We ran DFT (PBEsol) on FeOSn₂Ti₅ (space group Cm, monoclinic) and found that its unit cell volume is 272.8 Å³ and its number of formula units Z is 2. When germanium dioxide (GeO₂) (space group I4₁/amd, tetragonal) is calculated with CHGNet 0.3.0+D3(BJ) (machine-learned potential), the unit cell volume (Z = 4) is 127.6 Å³. When CHf₃N₂Ti (space group I4mm, tetragonal) is calculated with HSEsol, the unit cell volume is 177.6 Å³ and the number of formula units Z is 2. When AgCu₂ (space group Immm, orthorhombic) is calculated with DFT (PBEsol), the unit cell volume (6 atoms) is 79.06 Å³. We ran DFT (PBEsol) on AuHg₃Sr₄ (space group Pmm2, orthorhombic) (remark: doubtful: it relaxed to a cell whose proportions differ from the given one's by over 8%) and found that its unit cell volume is 249.8 Å³, its number of atoms in the cell is 8 and its volume per atom is 31.22 Å³. We ran CHGNet 0.3.0 (machine-learned potential) on antimony (Sb) (space group P4/mmm, tetragonal) and found that its unit cell volume (1 atom) is 30.24 Å³. When AgTaO3 (space group R-3c) is calculated with DFT (r2SCAN), the unit cell volume (hexagonal axes) is 363.6 Å³ and the number of formula units Z is 6. We ran MACE-MPA-0 (machine-learned potential) on FeLaSn₂ (space group Cmcm, orthorhombic) and found that its unit cell volume (Z = 4) is 394.2 Å³. When NaTaTe₂ (space group P6₃/mmc, hexagonal) is calculated with r2SCAN+rVV10, the unit cell volume is 198.9 Å³ and the number of formula units Z is 2. We ran DFT (PBEsol) on BiBr₆K₂Li (space group R3, rhombohedral) and found that its unit cell volume (hexagonal axes, Z = 3) is 962.0 Å³. We ran DFT (PBE) on Be₂O₅Zn₃ (space group Cmc2₁, orthorhombic) and found that its unit cell volume (40 atoms) is 393.6 Å³. When TaAgPtZn (space group I-4m2) is calculated with vdW-DF, the unit cell volume (Z = 2) is 135.3 Å³. When AgGeInS₄ (space group I-4, tetragonal) is calculated with r2SCAN+rVV10, the unit cell volume (14 atoms) is 321.7 Å³. When AsO₄Sb (space group C2/c, monoclinic) is calculated with r2SCAN+D4, the unit cell volume (24 atoms) is 296.4 Å³. When AlCo₂In₃Mn₂ (space group Fmmm, orthorhombic) is calculated with DFT (PBE), the unit cell volume is 500.4 Å³ and the number of formula units Z is 4. We ran r2SCAN+rVV10 on KPdPu₂Se₄ (space group Cmcm, orthorhombic) and found that its unit cell volume (Z = 4) is 844.2 Å³.